Simulation summary

Task: estimate the r²SCAN result for As2LiPdSr (I-4m2).
Answer: average volume of lithium atoms by Bader partitioning 3.4 Å^3, average volume of strontium atoms by Bader partitioning 18.6 Å^3, average volume of palladium atoms by Bader partitioning 22.4 Å^3 and average volume of arsenic atoms by Bader partitioning 27.0 Å^3

Q: What does r²SCAN+rVV10 give for AgCl2 (C2/m)?
A: The average volume of silver atoms by Bader partitioning is 17.1 Å^3 and the average volume of chlorine atoms by Bader partitioning is 27.3 Å^3.

Task: estimate the r²SCAN result for CaMgO4Sn (Imma).
Answer: average volume of calcium atoms by Bader partitioning 13.3 Å^3, average volume of magnesium atoms by Bader partitioning 4.9 Å^3, average volume of tin atoms by Bader partitioning 10.2 Å^3 and average volume of oxygen atoms by Bader partitioning 15.8 Å^3

Q: What does r²SCAN+rVV10 give for Al2AmSe4 (Cccm)?
A: The average volume of aluminum atoms by Bader partitioning is 6.0 Å^3, the average volume of americium atoms by Bader partitioning is 24.5 Å^3 and the average volume of selenium atoms by Bader partitioning is 35.4 Å^3.

Task: estimate the r²SCAN result for Ni2RuZr3 (P4/mmm).
Answer: average volume of zirconium atoms by Bader partitioning 14.1 Å^3, average volume of nickel atoms by Bader partitioning 18.3 Å^3 and average volume of ruthenium atoms by Bader partitioning 21.3 Å^3

Task: estimate the r²SCAN+rVV10 result for C3H7NO (P-1).
Answer: average volume of carbon atoms by Bader partitioning 8.2 Å^3, average volume of hydrogen atoms by Bader partitioning 6.0 Å^3, average volume of oxygen atoms by Bader partitioning 17.5 Å^3 and average volume of nitrogen atoms by Bader partitioning 10.8 Å^3

Task: estimate the r²SCAN result for CF3Y3 (R-3).
Answer: average volume of yttrium atoms by Bader partitioning 15.6 Å^3, average volume of carbon atoms by Bader partitioning 21.7 Å^3 and average volume of fluorine atoms by Bader partitioning 13.0 Å^3

Task: estimate the r²SCAN result for Ca2CuZn4Ga3 (P-4m2).
Answer: average volume of calcium atoms by Bader partitioning 14.3 Å^3, average volume of copper atoms by Bader partitioning 17.7 Å^3, average volume of zinc atoms by Bader partitioning 18.4 Å^3 and average volume of gallium atoms by Bader partitioning 21.4 Å^3

Q: What does r²SCAN give for LaRh2Sb (Pnma)?
A: The average volume of lanthanum atoms by Bader partitioning is 21.6 Å^3, the average volume of rhodium atoms by Bader partitioning is 20.8 Å^3 and the average volume of antimony atoms by Bader partitioning is 21.2 Å^3.

Task: estimate the r²SCAN result for Bi2ClO4Pr (P4/mmm).
Answer: average volume of praseodymium atoms by Bader partitioning 16.3 Å^3, average volume of bismuth atoms by Bader partitioning 20.4 Å^3, average volume of oxygen atoms by Bader partitioning 13.8 Å^3 and average volume of chlorine atoms by Bader partitioning 29.4 Å^3

Task: estimate the r²SCAN result for Zr2PtSi (Amm2).
Answer: average volume of zirconium atoms by Bader partitioning 14.6 Å^3, average volume of platinum atoms by Bader partitioning 25.6 Å^3 and average volume of silicon atoms by Bader partitioning 20.6 Å^3

Task: estimate the r²SCAN+rVV10 result for C2H3AgN4 (C2/c).
Answer: average volume of silver atoms by Bader partitioning 21.4 Å^3, average volume of carbon atoms by Bader partitioning 7.8 Å^3, average volume of nitrogen atoms by Bader partitioning 11.3 Å^3 and average volume of hydrogen atoms by Bader partitioning 5.9 Å^3

Q: What does r²SCAN give for V3MnRu2 (P4/mmm)?
A: The average volume of vanadium atoms by Bader partitioning is 10.0 Å^3, the average volume of manganese atoms by Bader partitioning is 14.0 Å^3 and the average volume of ruthenium atoms by Bader partitioning is 17.9 Å^3.

Task: estimate the r²SCAN result for AlCNbZr (P6_3mc).
Answer: average volume of zirconium atoms by Bader partitioning 14.1 Å^3, average volume of niobium atoms by Bader partitioning 15.2 Å^3, average volume of aluminum atoms by Bader partitioning 21.4 Å^3 and average volume of carbon atoms by Bader partitioning 12.5 Å^3

Q: What does r²SCAN+rVV10 give for MoSe4Te2W2 (P3m1)?
A: The average volume of tungsten atoms by Bader partitioning is 15.3 Å^3, the average volume of molybdenum atoms by Bader partitioning is 14.2 Å^3, the average volume of tellurium atoms by Bader partitioning is 27.9 Å^3 and the average volume of selenium atoms by Bader partitioning is 26.3 Å^3.

Q: What does r²SCAN give for AlCa3N3 (P6_3/m)?
A: The average volume of calcium atoms by Bader partitioning is 13.5 Å^3, the average volume of aluminum atoms by Bader partitioning is 6.2 Å^3 and the average volume of nitrogen atoms by Bader partitioning is 21.8 Å^3.